[DFT (r2SCAN)] Y₅Ge₂Bi in I4/mcm, tetragonal: mean Bader basin volume (Y) = 19.6 Å³, mean Bader basin volume (Ge) = 33.5 Å³, mean Bader basin volume (Bi) = 45.9 Å³
[DFT (r2SCAN)] Cs₄Cu₃F₁₀ in C2, monoclinic: shear modulus = 13.8 GPa, Young's modulus = 36.2 GPa, Poisson ratio = 0.31, density = 4.86 g/cm³, hydrostatic bulk modulus = 31.2 GPa, universal anisotropy index = 0.35
[DFT (r2SCAN)] Ta₂GaSb₃ in P4̄m2, tetragonal: band centre from the Fermi level (filled shells, Sb 5s) = -10.22 eV, electrons per atom (filled shells, Sb 5p) = 3.3, band centre from the Fermi level (filled shells, Sb 5p) = -4.03 eV
[DFT (r2SCAN)] LiPF6 in R-3: field gradient Vzz (Li) = -0.015 ×10²¹ V/m², field gradient's asymmetry (Li) = 0.00, quadrupole coupling size (Li) = 0.015 MHz, highest NQR line (Li) = 0.007 MHz, field gradient Vzz (P) = -0.067 ×10²¹ V/m², field gradient's asymmetry (P) = 0.00
[r²SCAN+U] Na₅LiNi₂(CO₃)₂(PO₄)₂ in Pm, monoclinic: hole mass (along a) = 15 m_e
[DFT (r2SCAN)] SrRuGe₃ in I4mm, tetragonal: interband ε2 (3 eV) = 12, interband ε2 (5 eV) = 9.4
[DFT (r2SCAN)] Zr₄O₅N₂ in P1, triclinic: bulk modulus = 224 GPa
[DFT (r2SCAN)] LaRhIn₂ in Cmcm, orthorhombic, Fe at the Rh position (Fe_Rh), 1 of 8 replaced: substitution energy = 2.43 eV
[perturbation theory (r²SCAN)] BiCuSe₂ in Pnma, orthorhombic, temperature: 600, bands: hse06, carriers: electrons, doping: 19: electronic permittivity, as AMSET was given it = 15.8
[r²SCAN+rVV10] K₂Y₄Sn₂S₁₁ in P4/ncc, tetragonal: computed least direct gap = 1.81 eV, computed band gap with spin-orbit coupling = 1.80 eV
[DFT (r2SCAN)] La₂MgAu₄Zn₃ in P4̄m2, tetragonal: electrons per atom (filled shells, La 5d) = 2.4, band centre from the Fermi level (filled shells, La 5d) = -2.38 eV, electrons per atom (filled shells, La 4f) = 0.2, band centre from the Fermi level (filled shells, La 4f) = -1.84 eV, electrons per atom (filled shells, Au 5d) = 9.7, band centre from the Fermi level (filled shells, Au 5d) = -4.92 eV
[DFT (r2SCAN)] NiPd₁₄Sb in Amm2, orthorhombic: states at Fermi level with spin-orbit coupling = 1.11 per eV per atom
[AM05] Pt₄Au₂Se₃S₃ in P3m1, trigonal (remark: doubtful: it includes the strain energy of another functional's geometry): energy of formation = -0.23 eV/atom
[r²SCAN+rVV10] orthorhombic dimolybdenum carbide (010)/orthorhombic diniobium carbide (100): work of separation = 5.03 J/m², shortest distance across = 2.12 Å, contact potential = 0.789 eV
[HSE06+BSE] CsLiGeF₆ in P312, trigonal, (0001) plane strained biaxially by -3%: binding energy of the lowest direct exciton = 2.872 eV, energy of the lowest bright exciton = 6.559 eV, refractive index at 589 nm with excitons = 1.485
[r²SCAN+rVV10] chlorothiazide form I (C₇H₆O₄N₃S₂Cl): electrons per atom (filled shells, C 2p) = 2.7, band centre from the valence band top (filled shells, C 2p) = -5.06 eV, electrons per atom (filled shells, H 1s) = 0.6, band centre from the valence band top (filled shells, H 1s) = -6.66 eV, electrons per atom (filled shells, O 2p) = 4.8, band centre from the valence band top (filled shells, O 2p) = -3.14 eV
[DFT (r2SCAN)] LaYSc₂Sb₂ in Imma, orthorhombic: mean distance from La to its 5 nearest neighbours = 3.251 Å
[DFT (r2SCAN)] Hf₃NiIr₂Al₃ in P6̄2m, hexagonal: states at Fermi level with spin-orbit coupling = 0.24 per eV per atom, cohesive energy with spin-orbit coupling = 6.04 eV/atom
[HSEsol] NaMgF3 in Pnma: elastic constant C33 = 130 GPa, elastic constant C44 = 41.9 GPa, elastic constant C66 = 47.4 GPa
[HISS] Ag₇Pt in C2/m, monoclinic: density of states within about 0.2 eV of the Fermi level = 0.236 states/eV per atom
[DFT (r2SCAN)] CaAs2Se4 in C2/c: computed least direct gap = 1.14 eV
[DFT (r2SCAN)] SrIrZn₂ in Cmcm, orthorhombic: bulk modulus = 54 GPa
[DFT (r2SCAN)] CuAu2PdIn in P3m1 (remark: doubtful: this method may have relaxed the cell to another structure than the given one): volume = 18.0 Å³/atom
[DFT-PBEsol] BeZn2SeTe2 in Imm2: computed band gap = 1.58 eV
[r²SCAN+SOC] EuMgH₄ in Cmc2₁, orthorhombic: orbital moments (spins along a, Eu) = -0.082 μB
[r²SCAN+rVV10] amorphous Ta60Zr40 oxide (remark: a learned potential made the glass): density = 6.821 g/cm³, Young's modulus = 110.434 GPa, mean coordination of the cations = 6.006, mean bond length = 2.039 Å, formation energy = -3.261 eV/atom
[r²SCAN+rVV10] CsLuS₂ in R3̄m, rhombohedral, at 600 kelvin: lattice thermal conductivity (a) = 2.1 W/(m K), lattice thermal conductivity (b) = 2.1 W/(m K), lattice thermal conductivity (c) = 1.4 W/(m K)
[r²SCAN+rVV10] SnPtS₄ in C2/m, monoclinic: shear modulus (Hill average) = 29.45 GPa, Young's modulus (Hill average) = 72.79 GPa, Poisson's ratio (Hill average) = 0.236
[r²SCAN+SOC] slaked lime-II, positive charge carriers (holes): Seebeck coefficient at 900 K (doping 1e+18 per cm³) = 838 μV/K, Seebeck coefficient at 900 K (doping 1e+19 per cm³) = 640 μV/K, Seebeck coefficient at 900 K (doping 1e+20 per cm³) = 442 μV/K, Seebeck coefficient at 900 K (doping 1e+21 per cm³) = 244 μV/K
[r²SCAN+rVV10] In2GeS in I-42d, at 600 K: lattice thermal conductivity within one 100 nm grain (a) = 2.2 W/(m K), lattice thermal conductivity within one 100 nm grain (b) = 2.2 W/(m K), lattice thermal conductivity within one 100 nm grain (c) = 2.1 W/(m K)
[DFT (r2SCAN)] Ta₂GaB in R3m, rhombohedral: density of states within about 0.2 eV of the Fermi level = 0.295 states/eV per atom, mean Fermi velocity = 5.422 10⁵ m/s
[DFT (r2SCAN)] Sc₄CoCu₂Al in R3̄m, rhombohedral: net moment = 0.00 μB/atom